We ran DFT-PBEsol on Ag1 In1 Te3 Zn1 (I4̄2d) (temperature: 300) and found that its lattice thermal conductivity along the most conductive direction at 300 K from the Boltzmann transport equation with PBEsol is 2.83 W/(m·K), its directionally averaged isotopically pure lattice thermal conductivity κ_lat at 300 K from the Boltzmann transport equation with the PBEsol functional is 2.70 W/(m·K), its four-phonon scattering fraction for heat-carrying phonons at 300 K (BTE, PBEsol) is 25.6 %, its thermal-conductivity-weighted median phonon mean free path Λ50 at 300 K (Boltzmann transport, PBEsol) is 132.4 nm, its lattice thermal conductivity along the a axis at 300 K from the Boltzmann transport equation with the PBEsol functional is 2.83 W/(m·K) and its BTE-calculated LTC parallel to the b axis at 300 K using the PBEsol functional is 2.83 W/(m·K).